DFT results

Compound; Symmetry; Method; Remark; Result
SnPb3Se3Te; P4mm; LDA; doubtful; "unit-cell volume 230.4 Å³; number of atoms in the cell 8; volume per atom 28.80 Å³"
C2H7N9O3; P-1; r2SCAN+rVV10; -; unit cell volume (Z = 2) 364.1 Å³
Sc6CoSb2; P-62m; PBEsol; -; "volume of the unit cell 189.4 Å³; number of formula units Z 1"
Hg2SSe; P4/nmm; PBEsol; -; "unit cell volume 173.7 Å³; number of formula units Z 2"
Hf2N (dihafnium nitride); P42/mnm; SevenNet-l3i5 (machine-learned potential); -; "volume of the conventional unit cell 93.15 Å³; number of atoms in the cell 6"
GaAl3N2As2; P3m1; rMS-RPBEl; -; "unit cell volume 133.3 Å³; number of atoms in the cell 8"
fluorite-type tin dioxide; Fm-3m; LDA; -; unit cell volume (12 atoms) 126.9 Å³
MgHf2Zn; P4mm; vdW-DF2; -; "unit-cell volume 84.43 Å³; number of formula units Z 1"
Cr3W6Re2; C2/m; HSE06; -; "unit cell volume 319.6 Å³; number of atoms in the cell 22"
RhCo2; C2/m; PET-OMat-S (machine-learned potential); -; "volume of the unit cell 144.8 Å³; number of atoms in the cell 12"
BaGeTeO6; P312; r2SCAN+rVV10; -; unit cell volume (Z = 1) 130.8 Å³
ZrCo3B; Pm-3m; LDA; -; "volume of the conventional unit cell (Z = 1) 54.62 Å³; volume per atom 10.92 Å³"